lithium fluorosulfonate in P6_3 / DD-r2SCANH / minimum direct energy gap less the fundamental gap with the dielectric-dependent hybrid DD-r²SCANH 0.03 eV
CsBOS in R3m / DD-r2SCANH with spin-orbit coupling / minimum direct energy gap less the fundamental gap with the dielectric-dependent hybrid DD-r²SCANH 0.27 eV
Ruddlesden-Popper strontium orthotitanate / DD-r2SCANH with spin-orbit coupling / minimum direct energy gap less the fundamental gap with the dielectric-dependent hybrid DD-r²SCANH 0.16 eV
cubic sodium selenoantimonate / DD-r2SCANH with spin-orbit coupling / minimum direct energy gap less the fundamental gap with the dielectric-dependent hybrid DD-r²SCANH 0.00 eV
cesium hexafluorozirconate in P6_3mc / DD-r2SCANH with spin-orbit coupling / minimum direct energy gap less the fundamental gap with the dielectric-dependent hybrid DD-r²SCANH 0.00 eV
AgMgF3 in R-3 / DD-r2SCANH with spin-orbit coupling / minimum direct energy gap less the fundamental gap with the dielectric-dependent hybrid DD-r²SCANH 0.00 eV
ScHI2 in R3m / DD-r2SCANH with spin-orbit coupling / minimum direct energy gap less the fundamental gap with the dielectric-dependent hybrid DD-r²SCANH 0.29 eV
zirconium tetrabromide in P2/c / DD-r2SCANH with spin-orbit coupling / minimum direct energy gap less the fundamental gap with the dielectric-dependent hybrid DD-r²SCANH 0.06 eV
Na2AuAs in Cmcm / DD-r2SCANH with spin-orbit coupling / minimum direct energy gap less the fundamental gap with the dielectric-dependent hybrid DD-r²SCANH 0.16 eV
MgBe2H6 in C2 / DD-r2SCANH / minimum direct energy gap less the fundamental gap with the dielectric-dependent hybrid DD-r²SCANH 0.41 eV
rock-salt silver(I) chloride in Fm-3m / DD-r2SCANH with spin-orbit coupling / minimum direct energy gap less the fundamental gap with the dielectric-dependent hybrid DD-r²SCANH 2.28 eV
K2NiP2 in Cmcm / DD-r2SCANH / minimum direct energy gap less the fundamental gap with the dielectric-dependent hybrid DD-r²SCANH 0.06 eV